Simulation summary

HSE06 gives KRhZnH₆ [P312, no. 149] a calculated least direct gap of 4.14 eV and a calculated band gap with spin-orbit coupling of 3.00 eV.

r²SCAN+rVV10 gives WOI₂Br₂ [C2/m, no. 12] a nearest neighbours (W–O) of 1.89 Å, a nearest neighbours (W–Br) of 2.46 Å and a nearest neighbours (W–I) of 2.70 Å.